- CrTa₂O₆ (chromium tantalum oxide) (C2/m): r²SCAN+U distance to the next valence band of its spin 0.82 eV
- C₂₄H₂₈Ni₂ (P1̄): r²SCAN+rVV10 distance to the next valence band of its spin 0.71 eV
- CsLiFe₂I₈ (cesium lithium iron iodide) (P3̄): r²SCAN+U+rVV10 distance to the next valence band of its spin 0.00 eV
- LiNiO₂ (lithium nickel oxide) (C2/m): r²SCAN+U distance to the next valence band of its spin 1.01 eV
- K₂Co(SeO₃)₂ (C2/m): r²SCAN+U distance to the next valence band of its spin 0.04 eV
- Sr₂CoTiO₆ (strontium cobalt titanium oxide) (Fm3̄m): r²SCAN+U distance to the next valence band of its spin 0.00 eV
- TlCoNbSe3 (P21/m): DFT-r2SCAN distance to the next valence band of its spin 0.00 eV
- Li₇Co₅O₁₂ (lithium cobalt oxide) (P1̄): r²SCAN+U distance to the next valence band of its spin 0.12 eV